KMn(CO3)F [P-6c2]
functional: r2SCAN+U
E(trial's own order) − E(lowest order found, collinear or not): 0.0 meV per magnetic atom
non-collinear energy gain ΔE at fixed cell and atomic positions: 0.0 meV per magnetic atom
energy lowering from the most stable collinear to a non-collinear spin structure: 0.0 meV per magnetic atom
noncoplanar stabilization energy relative to the most stable coplanar or collinear spin configuration: 0.0 meV per magnetic atom
ΔE = E(FM) − E(lowest order, noncollinear included): 14 meV per magnetic atom
net magnetization after relaxing the spin orientations: 0.00 T